Computed values

## MgTiZn (P4/nmm), on the lattice of MgHfZn
r2SCAN results
mean distance to the nearest neighbour: 2.814 Å
mean distance from the Ti site to its 13 nearest neighbours: 2.971 Å